Formula & Space group & Method & Result \\
\hline
IrPt₂Al₂ & P-3m1, No. 164 & WC & unit cell volume 75.60 Å³; number of atoms in the cell 5; volume per atom 15.12 Å³ \\
Ge₅S₂Se₂Te & Cm, No. 8 & rev-vdW-DF2 & unit cell volume 477.9 Å³; number of formula units Z 2 \\
Bi₃SbS₃Te₃ & Cm, No. 8 & PET-OMat-S (machine-learned potential) & unit cell volume (20 atoms) 677.1 Å³; volume per atom 33.85 Å³ \\
Li₃PSSe₃ & Cm, No. 8 & DFT (LDA) & unit cell volume 332.9 Å³; number of formula units Z 2 \\
EuPtCd & Pnma, No. 62 & DFT (r2SCAN) & unit cell volume (12 atoms) 276.7 Å³; volume per atom 23.06 Å³ \\
Ag₂ZnSnO₄ & Pc, No. 7 & SevenNet-0 (machine-learned potential) & unit cell volume (Z = 2) 251.8 Å³; volume per atom 15.74 Å³ \\
ScPt2In & P4/mmm & DFT (LDA) & unit cell volume (Z = 1) 67.87 Å³ \\
LuYO₄ & Cm, No. 8 & DFT (r2SCAN) & unit cell volume 150.7 Å³; number of atoms in the cell 12 \\
CdZn₃S₃Te & Cm, No. 8 & OFR2 & unit cell volume (16 atoms) 361.1 Å³ \\
HfZrO4 & Pmmn & DFT-PBEsol & unit cell volume 131.3 Å³; number of atoms in the cell 12; volume per atom 10.94 Å³ \\
Li₈SnO₆ & R-3, No. 148 & SevenNet-0 (machine-learned potential) & unit cell volume (hexagonal axes, 45 atoms) 409.5 Å³ \\
Eu3S2F4 & I4/mmm & DFT (r2SCAN) & unit cell volume (18 atoms) 307.8 Å³ \\
Sn5Si & Cmc21 & PET-OMat-S (machine-learned potential) & unit cell volume (24 atoms) 880.6 Å³ \\
SbBiTe₃ & C2/m, No. 12 & rev-vdW-DF2 & unit cell volume (20 atoms) 677.8 Å³; volume per atom 33.89 Å³ \\
YHfZr₄GeNbO₁₆ & P-42m, No. 111 & DFT (r2SCAN) & unit cell volume (24 atoms) 272.4 Å³ \\
LiOsCa2O6 & Fm-3m & MACE-MPA-0 (machine-learned potential) & unit cell volume (40 atoms) 465.5 Å³ \\
rocksalt GeS & - & TPSS & unit cell volume 159.7 Å³; number of formula units Z 4; volume per atom 19.96 Å³ \\
HfZr2Rh3 & Immm & DFT (r2SCAN) & unit cell volume 214.1 Å³; number of formula units Z 2 \\
TaNb5Ru6 & Cmmm & DFT (r2SCAN) & unit cell volume (24 atoms) 380.4 Å³ \\
WTeO6 & P4cc & DFT-PBEsol & unit cell volume 211.2 Å³; number of atoms in the cell 16; volume per atom 13.20 Å³ \\
PbClBr & Pnma, No. 62 & DFT-PBEsol & unit cell volume 319.3 Å³; number of atoms in the cell 12 \\
Sr₈Zr₇WO₂₄ & P-1, No. 2 & r²SCAN0 & unit cell volume (40 atoms) 542.4 Å³ \\
SrScAg₅ & I-4m2, No. 119 & DFT-PBEsol & unit cell volume 286.1 Å³; number of formula units Z 2 \\
ZrV₄C₄ & I4/m, No. 87 & DFT-PBEsol & unit cell volume 188.6 Å³; number of formula units Z 2 \\